Calculated properties

formula & symmetry & theory & remark & result \\
\hline
wurtzite MgTe & - & GGA-PBE & - & conventional cell volume (4 atoms) 137.9 Å³ \\
orthorhombic Ca$_{2}$Zn$_{3}$O$_{5}$ & Immm, no. 71 & rigid-ion Morse (force field) & - & cell volume V 230.3 Å³; number of atoms in the cell 20 \\
hexagonal LaIr$_{3}$Pt$_{2}$ & P6/mmm, no. 191 & MS-PBEl & - & unit cell volume 106.3 Å³; number of formula units Z 1 \\
orthorhombic LaAu$_{2}$Cd$_{2}$ & Fmmm, no. 69 & MACE-MPA-0 (machine-learned potential) & - & cell volume (20 atoms) 482.1 Å³ \\
tetragonal Co$_{3}$Ag & I4/mmm, no. 139 & EAM (force field) & - & unit cell volume 103.1 Å³; number of formula units Z 2; volume per atom 12.89 Å³ \\
monoclinic Cu$_{4}$Si$_{2}$TeSe$_{5}$ & Cm, no. 8 & HSE & - & unit-cell volume (24 atoms) 526.1 Å³; volume per atom 21.92 Å³ \\
Hf3TlN & #63 & r²SCAN & - & unit-cell volume 357.4 Å³; number of atoms in the cell 20; volume per atom 17.87 Å³ \\
BaCu3PSe5 & P1 & r²SCAN & - & unit-cell volume (80 atoms) 1928 Å³ \\
gamma′-Fe$_{3}$NiN & - & LDA & doubtful & cell volume 48.25 Å³; number of formula units Z 1 \\
triclinic K$_{6}$CaPbSc$_{4}$S$_{12}$ & P-1, no. 2 & HSE & - & cell volume 576.7 Å³; number of formula units Z 1 \\
rhombohedral Ag$_{4}$CaAs$_{2}$ & R-3m, no. 166 & TM & - & conventional cell volume (hexagonal axes, Z = 3) 401.3 Å³ \\
monoclinic C$_{14}$H$_{9}$NOS & P2$_{1}$, no. 4 & r2SCAN+rVV10 & - & unit cell volume 551.2 Å³; number of formula units Z 2 \\
tetragonal GaGe$_{3}$ & I-42d, no. 122 & r2SCAN+rVV10 & - & volume of the conventional unit cell (16 atoms) 364.5 Å³; volume per atom 22.78 Å³ \\
hexagonal KHgSn & P6$_{3}$/mmc, no. 194 & r2SCAN+rVV10 & - & unit-cell volume (6 atoms) 200.0 Å³ \\
tetragonal LiBrF$_{4}$ & I-4, no. 82 & PET-MAD-S 1.6 (machine-learned potential) & doubtful: it relaxed to a cell whose proportions differ from the given one's by over 8% & cell volume (Z = 2) 177.4 Å³; volume per atom 14.79 Å³ \\
cubic ZrCuHg$_{2}$ & F-43m, no. 216 & PET-MAD-S 1.6 (machine-learned potential) & - & cell volume (16 atoms) 298.9 Å³; volume per atom 18.68 Å³ \\